VTe2 (space group C2/m), Te 3d level, reference: NiTe2, in space group 164 by r²SCAN -> binding energy from the Fermi level 571.97 eV, binding energy shift -0.65 eV, initial state part of the shift -0.90 eV, screening part of the shift 0.25 eV
Cu2Si (space group Fm-3m), same cell size and shape as Cu2Ge by PBEsol -> lowest optical phonon at the zone centre (negative if imaginary) 139.6 cm⁻¹
LaAgCdSb2 (space group P3m1) by PET-OMat-S (machine-learned potential) -> formation energy -0.53 eV per atom
PdGaCrO6 (space group P42nm) by r²SCAN -> mean phonon frequency (Pd) 270 cm-1, mean phonon frequency (Ga) 223 cm-1, mean phonon frequency (Cr) 309 cm-1, mean phonon frequency (O) 482 cm-1
TlCmS2 (space group R-3m) by r2SCAN+rVV10 -> mean electron effective mass 0.96 electron masses
VCr2Co4Rh (space group I4/mmm) by PBEsol -> formation energy -0.04 eV per atom
Cd2GeSiSb4 (space group I-4) by SOGGA -> formation energy 0.11 eV per atom
YCuOSe (space group P4/nmm), at 5 gigapascals by N12 (remark: without LO-TO splitting) -> highest zone-center phonon frequency 547 cm⁻¹